{"compound": "La2O5W", "space_group": "P4/m", "method": "DFT (r2SCAN)", "density [g cm⁻³]": 7.37, "energy above the lowest-energy combination of other phases [meV per atom]": 18, "cohesive energy of the solid [eV atom⁻¹]": 6.96}
{"compound": "Sr2MgGa4Al3", "space_group": "P-4m2", "method": "DFT (r2SCAN)", "density [g cm⁻³]": 4.26}
{"compound": "Na2ClBr", "space_group": "R-3m", "method": "hybrid DFT (HSE06)", "density [g cm⁻³]": 2.712, "mean nearest-neighbor separation [Å]": 2.888, "lattice constant a [Å]": 4.119, "c-axis lattice parameter [Å]": 20.17, "average of the 6 shortest interatomic distances from the Na site [Å]": 2.913}
{"compound": "BaTi5Al3", "space_group": "P21/m", "method": "DFT (r2SCAN)", "density [g cm⁻³]": 3.95, "energy above the lowest-energy combination of other phases [meV per atom]": 110, "cohesive energy of the solid [eV atom⁻¹]": 4.24, "DOS at the Fermi level [per eV per atom]": 0.63}